DFT (PBE) predicts that Hf$_4$V$_2$O$_{11}$ (space group C2/m, no. 12) has a magnetic moment of 4.00 μB/formula unit. r2SCAN meta-GGA gives Co$_2$B (space group I4/mcm, no. 140) a total magnetization of 2.7 μB per formula unit. r2SCAN+rVV10 predicts that Ba$_3$AsN (space group P6$_3$/mmc, no. 194) has a total magnetic moment per formula unit of 0.00 μB. r2SCAN meta-GGA predicts that ThGeO$_4$ (space group I4$_1$/amd, no. 141) has a total magnetic moment per formula unit of 0.00 μB.